Neutral V_In in rhombohedral Pt3In4 [No. 166] was studied in r²SCAN, where its total magnetic moment difference (cell with one vacancy minus perfect cell) equals 0.00 μB.